DFT results

When chalcopyrite AgInSe2 (I-42d) is calculated with MACE-MPA-0 (machine-learned potential), the unit-cell volume is 466.4 Å³, the number of formula units Z is 4 and the volume per atom is 29.15 Å³. We ran r2SCAN meta-GGA on Cr3Ni12Ga (P4/mmm, no. 123) and found that its unit-cell volume (Z = 1) is 175.7 Å³. When YPtSb (F-43m, no. 216) is calculated with rev-vdW-DF2, the unit-cell volume is 285.1 Å³ and the number of formula units Z is 4. We ran r2SCAN meta-GGA on CsCl-type MgSc and found that its unit-cell volume is 46.57 Å³ and its number of atoms in the cell is 2. When SrTiNi2Bi2 (R3m, no. 160) is calculated with DFT (PBEsol), the unit-cell volume (hexagonal axes) is 395.6 Å³ and the number of atoms in the cell is 18. We ran r2SCAN meta-GGA on cubic perovskite BaNpO3 and found that its unit-cell volume is 87.15 Å³ and its number of formula units Z is 1. We ran r2SCAN meta-GGA on LiAg2Zn (Fm-3m) and found that its unit-cell volume is 245.3 Å³, its number of formula units Z is 4 and its volume per atom is 15.33 Å³. We ran DFT (PBEsol) on BaPrAlO4 (Cmcm, no. 63) and found that its unit-cell volume (Z = 4) is 368.4 Å³.